Computed values

Formula & Symmetry & System & Functional & Remark & Substitutional energy [eV] \\
\hline
Sc5Se4 & I4/m & P incorporated on the Se sublattice, on 1 of 12 sublattice sites & DFT-PBEsol & - & 0.28 \\
Hg2Zn5Se2Te5 & P1 & Ga incorporated on the Hg sublattice (next to 4 Te), on 1 of 4 sublattice sites & DFT (r2SCAN) & - & 0.38 \\
Cu2BiInSe4 & I-42m & Sb incorporated on the Bi sublattice, on 1 of 4 sublattice sites & hybrid DFT (HSE06) & - & 0.56 \\
ordered Hf1.5Zr0.5Rh & P4mm & vanadium incorporated on the Hf sublattice (next to 5 Hf, 4 Rh and 4 Zr), on 1 of 12 sublattice sites & DFT (r2SCAN) & - & 0.95 \\
Cu2HgSnTe4 & I-42m & I substituting for Te, 1 in 16 & MACE-MPA-0 (machine-learned potential) & - & 0.06 \\
famatinite Cu3SbS4 & I-42m & Ta incorporated on the Cu sublattice (site 1 of 2), on 1 of 12 sublattice sites & DFT (LDA) & doubtful: it includes the strain energy of another functional's geometry & -1.00 \\
In4GaAl2As7 & Cm & Sb incorporated on the As sublattice (site 3 of 7), on 1 of 21 sublattice sites & optPBE-vdW & doubtful: it includes the strain energy of another functional's geometry & 0.47 \\
ordered Zr0.5Ti0.5Se2 & P2/m & As incorporated on the Se sublattice (next to 1 Ti and 2 Zr), on 1 of 16 sublattice sites & rVV10 & - & 1.62 \\
Zr4Ni7Ge6 & Im-3m & Ga substituting for Ge, 1 in 12 & DFT-PBEsol & - & 0.22 \\
Ta3Al & Pm-3n & Zr incorporated on the Ta sublattice, on 1 of 24 sublattice sites & SCAN+rVV10 & doubtful: it includes the strain energy of another functional's geometry & 0.20 \\
Hf2ZrTaS8 & P2/m & Bi incorporated on the Hf sublattice (site 1 of 2), on 1 of 4 sublattice sites & OFR2 & doubtful: it includes the strain energy of another functional's geometry & 5.18 \\
NbAu3 & P4/mmm & Ag incorporated on the Au sublattice (next to 8 Au and 4 Nb), on 1 of 24 sublattice sites & r2SCAN-L & doubtful: it includes the strain energy of another functional's geometry & 0.35 \\
AgInTe2 & I-42d & Au incorporated on the In sublattice, on 1 of 8 sublattice sites & DFT-PBEsol & - & 1.30 \\
TaNb2VN4 & P-6m2 & Ti incorporated on the vanadium sublattice, on 1 of 4 sublattice sites & r2SCAN+rVV10 & - & -0.91 \\
CaGa2As2 & P63/mmc & In incorporated on the Ga sublattice, on 1 of 28 sublattice sites & DFT-PBEsol & - & 0.23 \\
BeHgS2 & P-4m2 & Ag substituting for Hg, 1 in 8 & DFT (r2SCAN) & - & 0.62 \\
La6GeSe5 & C2/m & S incorporated on the Se sublattice (site 3 of 3), on 1 of 15 sublattice sites & hybrid DFT (HSE06) & - & -0.18 \\
HfZrAsP & P63mc & Cl incorporated on the P sublattice, on 1 of 8 sublattice sites & DFT-PBEsol & - & 2.00 \\
Y4RhNi3 & Pmm2 & Pt incorporated on the Ni sublattice (site 1 of 3), on 1 of 12 sublattice sites & DFT (r2SCAN) & - & -1.96 \\
TiMo3S2Te6 & P3m1 & Se incorporated on the Te sublattice (site 1 of 6), on 1 of 24 sublattice sites & DFT (LDA) & doubtful: it includes the strain energy of another functional's geometry & -0.89 \\
YRh4Ge2 & P42/mnm & Pt substituting for Rh, 1 in 16 & DFT (r2SCAN) & - & -0.24 \\
Y2Pt3PdGa4 & C222 & Zn incorporated on the Ga sublattice (site 2 of 3), on 1 of 12 sublattice sites & PET-OMAD-S (machine-learned potential) & - & 0.35 \\
phi-AgIn2 & I4/mcm & W substituting for Ag, 1 in 8 & DFT (LDA) & doubtful: it includes the strain energy of another functional's geometry & 2.20 \\
TiPdSi & Pnma & Ag incorporated on the Pd sublattice, on 1 of 8 sublattice sites & AM05 & doubtful: it includes the strain energy of another functional's geometry & 1.78 \\